First-principles data

Crystal	Space group	Functional	Remark	Result
ZrTiNbN₄	Amm2	r²SCAN	-	magnetic moment per formula unit 0.00 μB
Ba₂Rh₃Bi	R3̄m	r²SCAN	-	total spin moment 0.00 μB/formula unit
TiTaS	P4/nmm	r²SCAN	-	magnetic moment per formula unit 0.00 μB
La₃NiAl₂O₉	P3̄m1	r²SCAN+U	-	magnetic moment per formula unit 1.00 μB
CsRhPtPb2	C2/m	GGA-PBE	-	total magnetic moment 0.00 μB per formula unit
Pd₅Cu	Cmmm	r²SCAN	-	net magnetic moment 0.69 μB per formula unit
Ti₃InO	Pm3̄m	HISS	-	net moment 5.00 μB/formula unit
Nd₂Cu₂O₅	Pbam	r²SCAN+U	4f moments left out	net magnetic moment 0.00 μB per formula unit
Ag8Zn16GaAl7O32	I-42m	r²SCANh	-	total spin moment 0.00 μB per formula unit
NaAl₂SbTe₂	I4̄m2	HSEsol	-	magnetic moment per formula unit 0.00 μB
MnFeGa	P63/mmc	r²SCAN	-	net moment 5.99 μB/formula unit
Mn₂O₃ (manganic oxide)	R3̄	GGA-PBEsol	-	total magnetic moment 0.00 μB per formula unit